formula, symmetry, method, remark, result
W2Al3, P4/m, PET-MAD-S 1.6 (machine-learned potential), -, conventional cell volume (Z = 2) 150.7 Å³; volume per atom 15.07 Å³
V₆W, "P-1, #2", PET-OMat-S (machine-learned potential), -, conventional cell volume 96.83 Å³; number of formula units Z 1
MoTaNb₂C₂, "P3m1, #156", DFT (r2SCAN), -, conventional cell volume (6 atoms) 81.63 Å³
SrMgCuGa, R3m, r2SCAN+SOC, -, "conventional cell volume (hexagonal axes, Z = 3) 292.4 Å³; volume per atom 24.36 Å³"
ScAgZn₂, "Fm-3m, #225", SevenNet-l3i5 (machine-learned potential), -, conventional cell volume 272.6 Å³; number of formula units Z 4; volume per atom 17.03 Å³
Hf₃ZrS₈, "P2/m, #10", DFT (r2SCAN), doubtful: two programs disagree under PBEsol, conventional cell volume 267.5 Å³; number of formula units Z 1; volume per atom 22.29 Å³
SrAgAl₅Ga, "P4mm, #99", HSE12s, -, conventional cell volume (8 atoms) 163.8 Å³; volume per atom 20.47 Å³
Ga₂Sb₂Se₃Te₃, "Cm, #8", PBE+D3(BJ), -, conventional cell volume 522.9 Å³; number of formula units Z 2; volume per atom 26.15 Å³